Calculated properties

Calculations on Gd-155 Mossbauer data on Gd$_{2}$B$_{5}$ (space group P2$_{1}$/c) with r2SCAN yield a site-averaged isomer shift δ$_{IS}$ (rel. to SmPd$_{3}$ source) of 0.54 mm/s. With r²SCAN+rVV10, we obtain for the 155Gd Mössbauer spectrum of Gd2O2IBr (space group P4mm) a site-averaged isomer shift δ$_{IS}$ (rel. to SmPd$_{3}$ source) of 0.53 mm/s.